Bi2(SeO3)2(SeO4) (space group C2/c), Se 3d, reference: 2H-NbSe2, in space group 194; r²SCAN; binding energy from the valence band top: 56.78 eV; binding energy shift: 3.68 eV; initial state part of the shift: 2.08 eV; screening part of the shift: 1.60 eV
gallium aluminum nitride (GaAl7N8) (space group Cm), Al on the Ga site, in the growth that favours it most; r2SCAN with HSE06 band edges; formation energy with Fermi level at valence band top (charge 0): -0.10 eV
potassium copper vanadium chloride (K2CuVCl6) (space group C2); HSE; sizes of the largest moments within atomic spheres (V): 1.75 μB
Ag3CuCl4 (space group I-42m), +1.2% biaxial strain in the (100) plane; GGA-PBEsol (remark: without LO-TO splitting); top optical phonon: 241 cm-1
Y3PtAgAuIn3 (space group P-6); r²SCAN; states at the Fermi level per eV per atom of its element (Y 4d): 0.48; states at the Fermi level per eV per atom of its element (Pt 5d): 0.13; states at the Fermi level per eV per atom of its element (Ag 4d): 0.036; states at the Fermi level per eV per atom of its element (Au 5d): 0.056; states at the Fermi level per eV per atom of its element (In 5s): 0.029; states at the Fermi level per eV per atom of its element (In 5p): 0.28
Sc5RuPt4 (space group P4/mmm); r²SCAN (remark: metallic, and in good metals electrons carry most of the heat); bulk over shear modulus: 3.01; longitudinal sound speed: 4.56 km/s; transverse sound speed: 2.19 km/s; mean sound speed: 2.46 km/s; Debye temperature: 283 K; minimum lattice thermal conductivity: 0.74 W/(m K)
thorium silver phosphide (ThAg2P2) (space group P-3m1); HSE; calculated least direct gap: 1.80 eV; calculated band gap with spin-orbit coupling: 1.34 eV; calculated least direct gap with spin-orbit coupling: 1.78 eV
amorphous ZnSnWOx (Zn:Sn:W = 56:34:10); r2SCAN+rVV10 (remark: a learned potential made the glass; this method failed its lab check; its conductivities tend to be low); Allen-Feldman thermal conductivity (100 K): 0.432 W/(m K); Allen-Feldman thermal conductivity (150 K): 0.566 W/(m K); Allen-Feldman thermal conductivity (200 K): 0.656 W/(m K); Allen-Feldman thermal conductivity (250 K): 0.717 W/(m K); Allen-Feldman thermal conductivity (400 K): 0.813 W/(m K); Allen-Feldman thermal conductivity (500 K): 0.841 W/(m K)